We ran PET-OMAD-S (machine-learned potential) on MgPtSn (F-43m) and found that its volume of the conventional unit cell is 247.5 Å³ and its number of atoms in the cell is 12.

We ran r2SCAN on FeCoSi2 (P21) and found that its unit-cell volume is 85.60 Å³, its number of formula units Z is 2 and its volume per atom is 10.70 Å³.

When CsIn2NbTe4 (I-42m, No. 121) is calculated with PBEsol, the conventional cell volume is 588.2 Å³ and the number of formula units Z is 2.

When LiMgVO4 (Cmcm) is calculated with r²SCAN+rVV10, the volume of the unit cell (28 atoms) is 296.5 Å³ and the volume per atom is 10.59 Å³.

When Ni5Sn (Cmmm, No. 65) is calculated with PBEsol, the volume of the conventional unit cell is 140.8 Å³ and the number of formula units Z is 2.

When Co3AgCu4 (Pmm2) is calculated with EAM (force field), the unit cell volume is 99.38 Å³ and the number of atoms in the cell is 8.

We ran rigid-ion Morse (force field) on MgZnO2 (Cmmm, No. 65) and found that its unit cell volume is 198.1 Å³ and its number of atoms in the cell is 16.

We ran r2SCAN on Ge5Si3O16 (C2, No. 5) and found that its unit cell volume is 692.6 Å³ and its number of formula units Z is 2.

When SnGe3O8 (Immm) is calculated with optB88-vdW, the unit-cell volume is 248.7 Å³, the number of formula units Z is 2 and the volume per atom is 10.36 Å³.

When PtSnTe3S (P3m1) is calculated with rev-vdW-DF2, the volume of the conventional unit cell (6 atoms) is 160.5 Å³.

We ran r2SCAN on RbNb3O8 (Pmmn) and found that its unit cell volume (24 atoms) is 388.8 Å³.

When Rb2AgCmBr6 (Fm-3m, No. 225) is calculated with r²SCAN+rVV10, the conventional cell volume is 1408 Å³, the number of atoms in the cell is 40 and the volume per atom is 35.20 Å³.